compound	space group	theory	result
SrPbCu$_{2}$As$_{2}$	P$\bar{3}$m1	BEEF-vdW	unit-cell volume 137.3 Å³; number of formula units Z 1
Cs$_{2}$HgTe$_{2}$	Ibam	PBE	cell volume V 962.2 Å³; number of formula units Z 4
Mn$_{4}$AlSnGe	P4/nmm	r2SCAN	unit cell volume (Z = 4) 438.5 Å³
Mg$_{4}$ZnCd$_{3}$Al$_{4}$	P$\bar{4}$3m	HSEsol	unit cell volume 256.5 Å³; number of formula units Z 1; volume per atom 21.37 Å³
Pt	R$\bar{3}$m	HSE06	unit-cell volume (hexagonal axes, 9 atoms) 137.0 Å³
AlN	F-43m	revPBE	cell volume V (8 atoms) 85.66 Å³
Nb$_{2}$AuAl$_{3}$	P4/mmm	rev-vdW-DF2	unit cell volume 99.00 Å³; number of formula units Z 1
C$_{24}$H$_{22}$CuN$_{4}$O$_{4}$	P$\bar{1}$	r2SCAN+rVV10	cell volume V 503.8 Å³; number of formula units Z 1
SrZnSb3	C2/m	r2SCAN	unit cell volume (Z = 4) 583.8 Å³
SnGe3S4	Pm	r2SCAN+rVV10	unit cell volume 175.3 Å³; number of formula units Z 1
Pb$_{2}$SnO$_{4}$	P4$_{2}$/mbc	CHGNet 0.3.0 (machine-learned potential)	unit cell volume (28 atoms) 515.5 Å³; volume per atom 18.41 Å³
CoNi$_{2}$Pt$_{3}$Al$_{6}$	Pm	MACE-MPA-0 (machine-learned potential)	volume of the conventional unit cell 159.8 Å³; number of atoms in the cell 12; volume per atom 13.32 Å³